Simulation summary

| Formula | Symmetry | Theory | Remark | Formation energy [eV/atom] | measured |
|---|---|---|---|---|---|
| antifluorite Li2Se | Fm-3m, #225 | r2SCAN | - | -1.43 | formation enthalpy = -96 kcal/mol (298 K) |
| Ni3SnTe4 | R3m, #160 | r2SCAN+rVV10 | - | -0.27 | - |
| Mo2Si | I4/mcm, #140 | r2SCAN | - | -0.32 | - |
| O6PbSnTi2 | Amm2, #38 | SevenNet-l3i5 (machine-learned potential) | - | -2.32 | - |
| Al2O5Ti | Pnma, #62 | r2SCAN | - | -3.27 | Al2O5Ti (Cmcm): formation enthalpy = -2625.5 kJ/mol (298 K) |
| MgCdHgSe3 | C2221 | r2SCAN | - | -0.81 | - |
| Al5GaNi6 | Cmmm, #65 | r2SCAN | - | -0.62 | - |
| Ga3Ge2O14Sr3Ta | P321, #150 | LDA | doubtful: it includes the strain energy of another functional's geometry | -2.72 | - |
| TaCrP | P-62m | r2SCAN | - | -0.67 | - |
| Au2Gd | I4/mmm, #139 | r2SCAN | - | -0.85 | - |
| Ag32Sc31Ta | Im-3m, #229 | PBEsol | - | -0.28 | - |
| Ni2PtZn | I-4m2, #119 | r2SCAN | - | -0.26 | - |
| Mn3Pd4Pt | Cmmm, #65 | r2SCAN | - | -0.50 | - |
| AuBr3Rb | C2/m, #12 | r2SCAN+rVV10 | - | -0.96 | - |
| Ni5CuGe2 | Pbam | r2SCAN | - | -0.20 | - |
| Li3HTe | Pm-3m | r2SCAN | - | -0.88 | - |
| L21 Au2InTi | - | PBEsol | - | -0.34 | - |
| CaPPd | P-6m2, #187 | r2SCAN | - | -1.12 | - |
| Au4Ga4Se7Te | P3m1 | rev-vdW-DF2 | - | -0.06 | - |
| CrNb2O6 | P42/mnm, #136 | r2SCAN+U | - | -2.80 | - |
| AuF6GaSi | P2, #3 | r2SCAN | - | -2.68 | - |
| CoIrSb2Ti2 | Pm, #6 | r2SCAN | - | -0.78 | - |
| As3Cr2In | P-6m2, #187 | r2SCAN+rVV10 | - | -0.31 | - |
| CoCu3Sn6 | P3m1, #156 | r2SCAN | - | 0.07 | - |
| CuGe2Nd2O8 | Cm, #8 | r2SCAN | - | -2.47 | - |
| CdAl3Sb5 | P21 | r2SCAN+rVV10 | - | -0.16 | - |
| Pb3S4Sn | Pmn21, #31 | BLYP | doubtful: it includes the strain energy of another functional's geometry | -0.51 | - |
| Bi24Sb7Te48W | Cm, #8 | r2SCAN+rVV10 | - | -0.16 | - |
| AsRh2Si | Pmn21, #31 | r2SCAN | - | -0.71 | - |
| GaInS2Se | Cmc21, #36 | rVV10 | - | -0.66 | - |
| Pt5SbSn | P4/mmm, #123 | r2SCAN | - | -0.34 | - |
| MgZnLa2Ge2 | Immm | r2SCAN | - | -0.67 | - |